Calculated properties

compound & space group & theory & result \\
\hline
AlLiS$_{3}$O$_{6}$Cl$_{4}$ & Pnma & r2SCAN+rVV10 & per-atom electron population of the occupied Al(3p) states 0.8; occupied Al 3p band centre relative to the VBM -2.11 eV; per-atom electron population of the occupied S(3p) states 2.2; occupied S 3p band centre relative to the VBM -5.13 eV; per-atom electron population of the occupied Cl(3p) states 5.5; occupied Cl 3p band centre relative to the VBM -1.08 eV \\
calcium ruthenium rhodium boride (Ca$_{2}$Ru$_{2}$Rh$_{3}$B$_{4}$) & Fmmm & r2SCAN meta-GGA & per-atom electron population of the occupied Ru(4d) states 7.4; centre of gravity of the occupied Ru 4d states with respect to the Fermi energy -2.78 eV; per-atom electron population of the occupied Rh(4d) states 8.3; centre of gravity of the occupied Rh 4d states with respect to the Fermi energy -2.72 eV; per-atom electron population of the occupied B(2p) states 2.4; centre of gravity of the occupied B 2p states with respect to the Fermi energy -3.65 eV \\
Al$_{2}$AuIr$_{2}$CoTi$_{2}$ & P-4m2 & r2SCAN meta-GGA & per-atom electron population of the occupied Au(5d) states 9.5; centre of gravity of the occupied Au 5d states with respect to the Fermi energy -6.01 eV; per-atom electron population of the occupied Al(3p) states 2.5; centre of gravity of the occupied Al 3p states with respect to the Fermi energy -4.18 eV \\
intermetallic Ca$_{3}$Pd$_{3}$Ag & Cmcm & r2SCAN meta-GGA & per-atom electron population of the occupied Pd(4d) states 9.7; centre of gravity of the occupied Pd 4d states with respect to the Fermi energy -2.75 eV; per-atom electron population of the occupied Ag(4d) states 9.9; centre of gravity of the occupied Ag 4d states with respect to the Fermi energy -4.83 eV \\
cesium actinium zirconium selenide (Cs$_{2}$Ac$_{2}$ZrSe$_{6}$) & C2/m & r2SCAN+rVV10 & per-atom electron population of the occupied Cs(5p) states 6.0; occupied Cs 5p band centre relative to the VBM -7.90 eV; per-atom electron population of the occupied Ac(6d) states 1.8; per-atom electron population of the occupied Ac(5f) states 0.5; occupied Ac 5f band centre relative to the VBM -2.18 eV; per-atom electron population of the occupied Zr(4d) states 2.5 \\
Cs6Ag2Br3Cl & C2/m & r2SCAN+rVV10 & per-atom electron population of the occupied Cs(5p) states 6.0; occupied Cs 5p band centre relative to the VBM -8.71 eV; per-atom electron population of the occupied Ag(4d) states 10; occupied Ag 4d band centre relative to the VBM -2.90 eV; per-atom electron population of the occupied Br(4p) states 5.8; occupied Br 4p band centre relative to the VBM -2.71 eV \\
C26H32N4O8Zn & P-1 & r2SCAN+rVV10 & per-atom electron population of the occupied C(2p) states 2.7; occupied C 2p band centre relative to the VBM -5.69 eV; per-atom electron population of the occupied O(2p) states 4.6; occupied O 2p band centre relative to the VBM -4.15 eV \\
Sr5Zn3 & P4/mmm & r2SCAN meta-GGA & per-atom electron population of the occupied Zn(3d) states 10; centre of gravity of the occupied Zn 3d states with respect to the Fermi energy -7.13 eV \\
MnP4 & Cc & r2SCAN meta-GGA & per-atom electron population of the occupied Mn(3d) states 6.2; occupied Mn 3d band centre relative to the VBM -1.84 eV; per-atom electron population of the occupied P(3p) states 3.4; occupied P 3p band centre relative to the VBM -4.96 eV \\
CrSbS$_{2}$ & R-3m & r2SCAN meta-GGA & per-atom electron population of the occupied Cr(3d) states 4.7; centre of gravity of the occupied Cr 3d states with respect to the Fermi energy -2.87 eV; per-atom electron population of the occupied Sb(5s) states 1.9; centre of gravity of the occupied Sb 5s states with respect to the Fermi energy -8.90 eV; per-atom electron population of the occupied Sb(5p) states 2.8; centre of gravity of the occupied Sb 5p states with respect to the Fermi energy -3.28 eV \\
cesium potassium lead selenide (CsKPbSe$_{2}$) & C2/m & r2SCAN+rVV10 & per-atom electron population of the occupied Pb(6p) states 2.0; per-atom electron population of the occupied Se(4p) states 4.9; occupied Se 4p band centre relative to the VBM -1.21 eV \\
intermetallic PdAu$_{2}$Ga$_{8}$ & C2/m & r2SCAN meta-GGA & per-atom electron population of the occupied Pd(4d) states 9.2; centre of gravity of the occupied Pd 4d states with respect to the Fermi energy -4.14 eV; per-atom electron population of the occupied Au(5d) states 9.5; centre of gravity of the occupied Au 5d states with respect to the Fermi energy -5.62 eV; per-atom electron population of the occupied Ga(4s) states 1.2; centre of gravity of the occupied Ga 4s states with respect to the Fermi energy -6.09 eV \\
HfRhPt2 & P4/mmm & r2SCAN meta-GGA & per-atom electron population of the occupied Hf(5d) states 2.9; centre of gravity of the occupied Hf 5d states with respect to the Fermi energy -3.53 eV; per-atom electron population of the occupied Rh(4d) states 8.3; centre of gravity of the occupied Rh 4d states with respect to the Fermi energy -2.54 eV; per-atom electron population of the occupied Pt(5d) states 8.9; centre of gravity of the occupied Pt 5d states with respect to the Fermi energy -3.79 eV \\
chromium manganese iron arsenide (CrMnFeAs) & F-43m & r2SCAN meta-GGA & per-atom electron population of the occupied As(4s) states 1.6; centre of gravity of the occupied As 4s states with respect to the Fermi energy -13.07 eV; per-atom electron population of the occupied As(4p) states 3.8; centre of gravity of the occupied As 4p states with respect to the Fermi energy -5.64 eV \\
intermetallic CaPd$_{4}$In$_{2}$Al & R-3m & r2SCAN meta-GGA & per-atom electron population of the occupied Pd(4d) states 9.4; centre of gravity of the occupied Pd 4d states with respect to the Fermi energy -3.32 eV; per-atom electron population of the occupied In(5s) states 1.2; centre of gravity of the occupied In 5s states with respect to the Fermi energy -6.19 eV; per-atom electron population of the occupied In(5p) states 2.3; centre of gravity of the occupied In 5p states with respect to the Fermi energy -2.99 eV \\
yttrium zinc germanide (YZn$_{2}$Ge) & P4/mmm & r2SCAN meta-GGA & per-atom electron population of the occupied Ge(4p) states 3.3; centre of gravity of the occupied Ge 4p states with respect to the Fermi energy -2.79 eV \\
C$_{20}$H$_{14}$F$_{2}$N$_{2}$ & P2$_{1}$/c & r2SCAN+rVV10 & per-atom electron population of the occupied F(2p) states 5.2; occupied F 2p band centre relative to the VBM -6.66 eV \\
intermetallic Ga$_{7}$Sn & Fm-3m & r2SCAN meta-GGA & per-atom electron population of the occupied Sn(5p) states 2.2; centre of gravity of the occupied Sn 5p states with respect to the Fermi energy -4.19 eV \\
NbNi3Pt4 & I4/mmm & r2SCAN meta-GGA & per-atom electron population of the occupied Nb(4d) states 4.1; centre of gravity of the occupied Nb 4d states with respect to the Fermi energy -3.84 eV; per-atom electron population of the occupied Ni(3d) states 8.8; centre of gravity of the occupied Ni 3d states with respect to the Fermi energy -1.81 eV; per-atom electron population of the occupied Pt(5d) states 8.9; centre of gravity of the occupied Pt 5d states with respect to the Fermi energy -3.99 eV \\
Pb4O2(SO4)(OH)2 & P-1 & r2SCAN+rVV10 & per-atom electron population of the occupied S(3p) states 1.2; occupied S 3p band centre relative to the VBM -6.99 eV; per-atom electron population of the occupied O(2p) states 4.9; occupied O 2p band centre relative to the VBM -3.34 eV \\
C$_{20}$H$_{12}$N$_{2}$O$_{8}$ & P-1 & r2SCAN+rVV10 & per-atom electron population of the occupied N(2p) states 2.9; occupied N 2p band centre relative to the VBM -7.00 eV \\
thallium scandium indium oxide (Tl$_{2}$ScInO$_{6}$) & R3 & r2SCAN meta-GGA & per-atom electron population of the occupied In(5s) states 0.5; occupied In 5s band centre relative to the VBM -4.40 eV; per-atom electron population of the occupied In(5p) states 0.7; occupied In 5p band centre relative to the VBM -2.91 eV; per-atom electron population of the occupied O(2p) states 4.9; occupied O 2p band centre relative to the VBM -1.71 eV \\
Re$_{3}$CsO$_{6}$F$_{10}$ & P-1 & r2SCAN meta-GGA & per-atom electron population of the occupied F(2p) states 5.5; occupied F 2p band centre relative to the VBM -2.64 eV \\
zirconium cobalt germanide (Zr$_{2}$Co$_{3}$Ge$_{2}$) & R3m & r2SCAN meta-GGA & per-atom electron population of the occupied Ge(4p) states 3.2; centre of gravity of the occupied Ge 4p states with respect to the Fermi energy -3.60 eV \\
iron nickel arsenide (FeNiAs) & P4/nmm & r2SCAN meta-GGA & per-atom electron population of the occupied Fe(3d) states 6.7; centre of gravity of the occupied Fe 3d states with respect to the Fermi energy -2.96 eV; per-atom electron population of the occupied Ni(3d) states 8.9; centre of gravity of the occupied Ni 3d states with respect to the Fermi energy -1.92 eV; per-atom electron population of the occupied As(4s) states 1.7; centre of gravity of the occupied As 4s states with respect to the Fermi energy -12.00 eV \\
trigonal MoTl$_{2}$O$_{4}$ & - & r2SCAN meta-GGA & per-atom electron population of the occupied O(2p) states 4.7; occupied O 2p band centre relative to the VBM -2.33 eV \\
tetragonal PrRh2Ge2 & I4/mmm & r2SCAN meta-GGA & per-atom electron population of the occupied Pr(5d) states 2.2; centre of gravity of the occupied Pr 5d states with respect to the Fermi energy -2.75 eV; per-atom electron population of the occupied Rh(4d) states 8.3; centre of gravity of the occupied Rh 4d states with respect to the Fermi energy -3.08 eV; per-atom electron population of the occupied Ge(4s) states 1.3; centre of gravity of the occupied Ge 4s states with respect to the Fermi energy -9.51 eV \\
intermetallic La$_{2}$FeAl$_{3}$ & P6$_{3}$/mmc & r2SCAN meta-GGA & per-atom electron population of the occupied Al(3p) states 2.2; centre of gravity of the occupied Al 3p states with respect to the Fermi energy -2.48 eV \\
FePS & P2/m & r2SCAN meta-GGA & per-atom electron population of the occupied Fe(3d) states 6.9; centre of gravity of the occupied Fe 3d states with respect to the Fermi energy -2.35 eV; per-atom electron population of the occupied P(3p) states 3.5; centre of gravity of the occupied P 3p states with respect to the Fermi energy -4.12 eV; per-atom electron population of the occupied S(3p) states 4.3; centre of gravity of the occupied S 3p states with respect to the Fermi energy -5.14 eV \\
titanium silicide (TiSi$_{2}$) & Pnma & r2SCAN meta-GGA & per-atom electron population of the occupied Ti(3d) states 3.2; centre of gravity of the occupied Ti 3d states with respect to the Fermi energy -2.36 eV; per-atom electron population of the occupied Si(3p) states 2.8; centre of gravity of the occupied Si 3p states with respect to the Fermi energy -4.38 eV \\
yttrium titanium platinum silicide (Y$_{2}$TiPt$_{4}$Si$_{3}$) & P-4m2 & r2SCAN meta-GGA & per-atom electron population of the occupied Y(4d) states 2.1; centre of gravity of the occupied Y 4d states with respect to the Fermi energy -2.75 eV; per-atom electron population of the occupied Ti(3d) states 2.9; centre of gravity of the occupied Ti 3d states with respect to the Fermi energy -2.24 eV; per-atom electron population of the occupied Pt(5d) states 8.9; centre of gravity of the occupied Pt 5d states with respect to the Fermi energy -4.41 eV \\
cesium rubidium rhenium sulfide (CsRbReS$_{4}$) & P2$_{1}$/m & r2SCAN+rVV10 & per-atom electron population of the occupied S(3p) states 4.6; centre of gravity of the occupied S 3p states with respect to the Fermi energy -3.52 eV \\